compound  space group  functional  remark  formation energy [eV per atom]  experimental value
CuBaAs  P6₃/mmc, hexagonal  r2SCAN meta-GGA  -  -0.91  -
ordered CsSn₀.₂₅Ge₀.₇₅Br₃  Im3̄m, cubic  r²SCAN+rVV10  -  -1.26  -
Bi3InSe6  R3m  rev-vdW-DF2  -  -0.41  -
Pb₂MnHF₁₀  P1̄, triclinic  r²SCAN+U  -  -2.31  -
AgK₂F₃  P3̄m1, trigonal  DFT (PBEsol)  -  -2.09  -
tetragonal Ta₅Si₃  -  DFT (PBE)  -  -0.62  formation enthalpy = -335.4 kJ/mol
Cu₂CeK₂S₄  C2/m, monoclinic  HSE06 hybrid DFT  -  -1.29  -
WCl₄  C2/m, monoclinic  RPBE  -  -0.81  formation enthalpy = -448 kJ/mol (298 K)
BaOsGeO6  P-31c  DFT (PBEsol)  -  -1.78  -
La3GaO6  Cmc21  r²SCAN+rVV10  -  -3.39  -
InScS₂  P6₃/mmc, hexagonal  r2SCAN meta-GGA  -  -1.51  -
HfAg₂I₆  R3̄, rhombohedral  r2SCAN meta-GGA  doubtful: it includes the strain energy of another functional's geometry  -0.86  -
LiK₂Sb  Cmcm, orthorhombic  HSE06 hybrid DFT  -  -0.55  -
ordered InP₀.₆As₀.₄  C2, monoclinic  r²SCAN+D3(BJ)  doubtful: it includes the strain energy of another functional's geometry  -0.37  -
CoNi4Cu5  C2/m  MACE-MPA-0 (machine-learned potential)  -  0.05  -
BaCoZn2Ga  P4/mmm  r2SCAN meta-GGA  -  -0.21  -
WVP₂  Pmc2₁, orthorhombic  DFT (PBEsol)  -  -0.72  -
Rb4TlF5  I4  r2SCAN meta-GGA  -  -2.67  -
ordered ZnIn₀.₅Al₁.₅O₄  Cm, monoclinic  r2SCAN meta-GGA  -  -2.56  -
In₂Au₅Sb₂  P1̄, triclinic  r2SCAN meta-GGA  -  -0.10  -
SnPb₂MgTe₄  C2/m, monoclinic  mBEEF  doubtful: it includes the strain energy of another functional's geometry  -0.47  -
CsTlCdCl6  P312  r²SCAN+rVV10  -  -1.44  -
Gd₂BaSe₃  C2/m, monoclinic  PET-OMat-S (machine-learned potential)  -  -1.89  -
RbGeI₃  Pm3̄m, cubic  r²SCAN+rVV10  -  -0.85  -
Cu₂BaSe₂  Pnma, orthorhombic  HSE06 hybrid DFT  -  -1.11  -
MgCu4ZnIn2  P4/mmm  r2SCAN meta-GGA  -  -0.04  -
SrCu2O2  I41/amd  vdW-DF2  -  -1.73  -
Sn₃AgTl₂S₈  R3m, rhombohedral  r²SCAN+rVV10  -  -0.40  -
L12 Rh₃Ta  Pm3̄m, cubic  MACE-MPA-0 (a learned potential that was trained on PBE), at its own relaxed structure and not DFT's  -  -0.61  -
AgTlCs₂Br₆  Fm3̄m, cubic  r2SCAN meta-GGA  -  -1.22  -
NbLaS₄  P1̄, triclinic  r²SCAN+rVV10  -  -1.64  -
ordered HfIn₀.₅Ga₀.₅  Amm2, orthorhombic  N12  -  -0.33  -